Computed values

compound & symmetry & functional & specific heat at constant volume at 298 K [J g⁻¹ K⁻¹] \\
\hline
Y2MnS4 & Fd-3m & DFT (r2SCAN) & 0.445 \\
monoclinic Ni(BF₄)₂ & C2/c, #15 & r2SCAN+U+rVV10 & 0.803 \\
rhombohedral CaIn₂SnO₆ & R3, #146 & DFT (r2SCAN) & 0.406 \\
monoclinic Sr₂Bi₂O₂Se₃ & C2/m, #12 & DFT (r2SCAN) & 0.241 \\
rhombohedral Ba₂La₂ZnW₂O₁₂ & R3̄, #148 & DFT (r2SCAN) & 0.323 \\
triclinic Lu₂V₂O₇ & P1, #1 & r2SCAN+U & 0.373 \\
KCuF3 & P4/mbm & DFT (r2SCAN) & 0.697 \\
tetragonal MgSnSb₂ & I4̄2d, #122 & r2SCAN+rVV10 & 0.245 \\